[r2SCAN meta-GGA] Ca2MnRh2 (C2/c): E_above_hull = 0.0 meV/atom, E_coh = 4.07 eV atom⁻¹, electronic density of states at the Fermi level N(EF) = 0.42 per eV per atom, unrenormalised electronic heat capacity coefficient = 4.95 mJ/(mol K²), theoretical density = 5.43 g/cm3
[r2SCAN+U+rVV10] Ni(BF4)2 (C2/c): phonon entropy at 50 K = 25 J/(mol K), phonon entropy at 100 K = 69 J/(mol K), phonon entropy at 200 K = 151 J/(mol K), phonon entropy at 298 K = 217 J/(mol K), phonon entropy at 600 K = 367 J/(mol K), phonon entropy at 1000 K = 496 J/(mol K)
[r2SCAN meta-GGA] Mn3GeC (Pm-3m): E_coh = 4.33 eV atom⁻¹, electronic density of states at the Fermi level N(EF) = 0.67 per eV per atom, unrenormalised electronic heat capacity coefficient = 7.85 mJ/(mol K²), theoretical density = 6.48 g/cm3
[r2SCAN meta-GGA] BaRhIn3Sn (Pmma): E_above_hull = 56 meV/atom, E_coh = 3.51 eV atom⁻¹, electronic density of states at the Fermi level N(EF) = 0.31 per eV per atom, unrenormalised electronic heat capacity coefficient = 4.38 mJ/(mol K²), theoretical density = 7.47 g/cm3, formation energy per atom including spin-orbit coupling = -0.521 eV atom⁻¹
[PBEsol+DMFT] rhombohedral perovskite LaCuO3, +1.2% uniaxial strain parallel to [11-20]: γel = 3.585 mJ/(mol K²)
[r2SCAN meta-GGA] La2CuS4 (P21/c): phonon entropy at 50 K = 31.5 J/(mol K), phonon entropy at 100 K = 86.8 J/(mol K), phonon entropy at 200 K = 176.4 J/(mol K), phonon entropy at 298 K = 238.7 J/(mol K), phonon entropy at 600 K = 355.6 J/(mol K), phonon entropy at 1000 K = 443.8 J/(mol K)
[r2SCAN meta-GGA] MgGa (P4/mmm): E_above_hull = 46 meV/atom, E_coh = 2.40 eV atom⁻¹, electronic density of states at the Fermi level N(EF) = 0.31 per eV per atom, unrenormalised electronic heat capacity coefficient = 1.48 mJ/(mol K²), theoretical density = 4.24 g/cm3
[r2SCAN, quasi-harmonic to first order, at constant pressure, with the electrons' part, if any] PtTiO4 (I41md): r2SCAN-calculated heat capacity Cp at 300 K = 109.8 J/(mol K)